DFT results

[r²SCAN+U] Mn2VF8 (space group I-42m): mean atomic volume = 11.2 Å^3/atom
[r²SCAN+U] perovskite SmTiO3, at 600 K: wavenumber below which modes carry 50% of the heat in a polycrystal with 100 nm grains = 73 1/cm, wavenumber below which modes carry 90% of the heat in a polycrystal with 100 nm grains = 342 1/cm